DFT results

1. half-Heusler HfRhAs in F-43m: PET-OMat-S (machine-learned potential) unit-cell volume 224.5 Å³, number of formula units Z 4, volume per atom 18.71 Å³
2. CuAu-ordered AlGaAs2: GFN1-xTB (tight binding) unit-cell volume 91.23 Å³, number of formula units Z 1
3. triclinic NaCaAs3O9 in P-1: r2SCAN+rVV10 unit-cell volume 382.5 Å³, number of atoms in the cell 28, volume per atom 13.66 Å³
4. tetragonal SrAuAl in P4/nmm: r²SCAN unit-cell volume (6 atoms) 148.1 Å³, volume per atom 24.68 Å³